Computed values

With r2SCAN, we obtain for Cd2 Ga2 Gd3 Mg1 Pd1 (Amm2, orthorhombic) a convex hull distance ΔE_hull of 0.0 meV per atom, a cohesive energy of 3.46 eV/atom, a DOS at E_F of 0.51 per eV per atom, an unenhanced Sommerfeld coefficient γ of 10.71 mJ/(mol K²) and a calculated density of 7.95 g/cm3. With PBEsol+DMFT, we obtain for ordered Ni3Te1.5Se0.5 (R3, rhombohedral) (on the lattice of Pd6Te3Se) an electronic specific heat coefficient of 11.965 mJ/(mol K²).